Simulation summary

Ga2S3 (Cm) was studied in PBEsol, where its cell volume V equals 474.6 Å³ and its number of formula units Z equals 4. YInTe3 (R3m) was studied in optB86b-vdW, where its cell volume V (hexagonal axes) equals 536.2 Å³ and its number of formula units Z equals 3. PbCd3S4 (Pm) was studied in TM (remark: doubtful: it relaxed to a cell whose proportions differ from the given one's by over 8%), where its cell volume equals 207.5 Å³, its number of formula units Z equals 1 and its volume per atom equals 25.94 Å³. Within PBEsol, Fe6SnGeC2 (P4/mmm) is found to have a unit cell volume of 104.6 Å³ and a number of formula units Z of 1. Within HISS, ScTlS2 (R-3m) is found to have a cell volume (hexagonal axes, 12 atoms) of 278.4 Å³. Within r2SCAN+SOC, Sc4BiSb3Te4 (I4mm) is found to have a unit cell volume (24 atoms) of 671.3 Å³. Cs2SrF4 (I4/mmm) was studied in HSE06, where its cell volume (Z = 2) equals 341.3 Å³ and its volume per atom equals 24.38 Å³. Within r2SCAN, MgSb2O6 (P42/mnm) is found to have a volume of the conventional unit cell (18 atoms) of 201.8 Å³ and a volume per atom of 11.21 Å³. CsGeBrI2 (P4/mmm) was studied in r2SCAN, where its volume of the conventional unit cell equals 197.4 Å³, its number of atoms in the cell equals 5 and its volume per atom equals 39.49 Å³. Within r2SCAN+U+rVV10, NH4NiPO4·6H2O (Pmn21) is found to have a volume of the conventional unit cell (Z = 2) of 460.5 Å³. Within LDA, GeSi7C7Sn (P3m1) is found to have a unit cell volume (Z = 1) of 189.6 Å³ and a volume per atom of 11.85 Å³. Within r2SCAN+D3(BJ), HgAlSCl (P3m1) is found to have a unit-cell volume (Z = 1) of 103.5 Å³. A15 V3Pb was studied in r2SCAN, where its unit-cell volume equals 124.3 Å³, its number of formula units Z equals 2 and its volume per atom equals 15.54 Å³. Within PBEsol, MoSiC2 (P63mc) is found to have a volume of the conventional unit cell (Z = 2) of 91.90 Å³. Within r2SCAN, KLi3Eu2P3 (P-6m2) is found to have a unit cell volume of 197.8 Å³, a number of atoms in the cell of 9 and a volume per atom of 21.98 Å³. K2CuBi (Cmcm) was studied in PBEsol, where its unit cell volume (16 atoms) equals 528.9 Å³. Within PBE, LiAgCl2 (P4/mmm) is found to have a unit-cell volume (Z = 1) of 81.70 Å³. Zn3(CN2)2(OH)F (Imm2) was studied in r2SCAN+rVV10, where its unit cell volume equals 305.3 Å³, its number of formula units Z equals 2 and its volume per atom equals 12.72 Å³. Within PET-OMAD-S+D3(BJ) (machine-learned potential), W2S3Te (Pmn21) is found to have a unit cell volume of 219.2 Å³ and a number of formula units Z of 2. Within revPBE+D3, K2TeCl6 (Fm-3m) is found to have a conventional cell volume (36 atoms) of 1056 Å³. Within r2SCAN+U, Mn7O6Br2 (P-4m2) is found to have a unit cell volume (Z = 1) of 243.0 Å³. Within r2SCAN, In4PN3 (P-43m) is found to have a unit-cell volume (8 atoms) of 143.0 Å³. MoSTe (P-3m1) was studied in PBE+D3(BJ), where its unit cell volume (Z = 2) equals 122.8 Å³ and its volume per atom equals 20.47 Å³. ZrRuN2 (P-3m1) was studied in PBE, where its unit cell volume (Z = 1) equals 44.70 Å³ and its volume per atom equals 11.18 Å³. Within r2SCAN, FeCo5Al4 (P4/mmm) is found to have a conventional cell volume of 113.8 Å³ and a number of atoms in the cell of 10. Within r2SCAN, NbAl (Cmmm) is found to have a volume of the unit cell of 66.72 Å³ and a number of atoms in the cell of 4. Bi2Sb2S3Te3 (Pm) was studied in rev-vdW-DF2, where its unit-cell volume (10 atoms) equals 299.4 Å³. Ga6SbBi5 (Pmm2) was studied in MACE-MPA-0 (machine-learned potential), where its volume of the conventional unit cell equals 384.7 Å³, its number of atoms in the cell equals 12 and its volume per atom equals 32.06 Å³. Within SevenNet-0 (machine-learned potential), Mo3C2 (Cmcm) is found to have a unit cell volume (Z = 4) of 229.2 Å³. titanium (Ti) (Pm-3n) was studied in PBEsol, where its unit cell volume equals 133.8 Å³ and its number of atoms in the cell equals 8. PbHf2SiO8 (P2) was studied in PBEsol, where its cell volume V (Z = 1) equals 136.0 Å³ and its volume per atom equals 11.33 Å³. Co2Ni (Pnma) was studied in r2SCAN, where its conventional cell volume (12 atoms) equals 128.2 Å³.